First-principles data

| Compound | Space group | System | Functional | W$_{ad}$ on sapphire(0001) (r²SCAN+rVV10) [J m-2] |
|---|---|---|---|---|
| SrPd2P2 | I4/mmm | partner: sapphire(0001), face: (1 0 0) | r2SCAN+rVV10 | 1.49 |